DFT results

compound  symmetry  case  method  result
ordered Mg$_{0.5}$Zn$_{0.5}$Al$_2$O$_4$  R3m  -  PET-MAD-S 1.6 (machine-learned potential)  min. optical phonon freq. at Γ (imag. as negative) 199.3 1/cm; mean phonon thermal conductivity κ$_{ph}$ at a temperature of 300 K 19.20 W/(m K); in-plane (⊥ c) lattice thermal conductivity at 300 K 17.50 W/(m K); lattice thermal conductivity parallel to c (300 K) 22.58 W/(m K); isotropic average of the lattice thermal conductivity tensor at 300 K in the absence of isotopic disorder 19.83 W/(m K)
YRuRhB$_2$  I$\bar{4}$m2  -  r2SCAN  bulk modulus 128 GPa
alpha-cristobalite germanium oxide  P4$_1$2$_1$2  (001) surface plane, outermost layer O, subsurface Ge, from the bulk band edges  r2SCAN  CBM depth below vacuum 5.92 eV
RbPbCuCl$_6$  C2  -  r2SCAN+rVV10 shifted to the HSE06 gap  calculated E$_{onset}$ − E$_g$ 0.06 eV; direct absorption edge (α = 10 μm⁻¹) 0.99 eV; absorption coefficient at 589 nm from direct transitions 3.1 per μm; theoretical maximum power conversion efficiency of a 0.5 μm thick solar cell from direct absorption 20.0 %
Gd$_2$H$_4$Te  R$\bar{3}$m  155Gd Mössbauer resonance  r2SCAN  Gd isomer shift relative to the SmPd$_3$ source 0.58 mm/s; e²qQ for Gd 2.41 mm/s; principal EFG component V$_{zz}$ at the Gd site 5.48 ×10²¹ V/m²; asymmetry parameter of the electric field gradient at Gd 0.02
YPtZn  P$\bar{6}$2m  -  r2SCAN  interband ε$_2$ at 0.5 eV 92; interband ε$_2$ at 0.75 eV 67; interband ε$_2$ at 1 eV 35; interband ε$_2$ at 1.25 eV 22; interband ε$_2$ at 1.5 eV 20; interband ε$_2$ at 2 eV 14
ordered In$_{0.5}$Al$_{0.5}$N  Pna2$_1$  (100) surface plane, outermost layer InN, subsurface Al, from the bulk band edges  r2SCAN  CBM depth below vacuum 3.80 eV
silver(I) selenate  I$\bar{4}$2m  -  r2SCAN  r2SCAN E$_g$ w/o SOC 0.51 eV
Rb$_2$CuFeCl$_6$  Fm$\bar{3}$m  -  r2SCAN+U  calculated lowest direct bandgap 0.58 eV
FeRhPdCu  F-43m  -  r2SCAN  unscreened Drude plasma energy 4.97 eV; energy of the lowest plasmon mode 7.94 eV; −Re(ε)/Im(ε) at a wavelength of 633 nm 0.05; solar absorptance of an opaque sample 36 %; light transmittance τ$_v$ of a 10 nm layer 13 %; average interband ε₂ between 800 and 2500 nm 36
CuIn2Se2S2  C2  -  r2SCAN+rVV10  magnetic moment per atom 0.08 μ_B/atom
thallium selenide iodide  P4/mnc  -  r2SCAN+rVV10  specific heat at constant volume at 298 K 0.150 J/g·K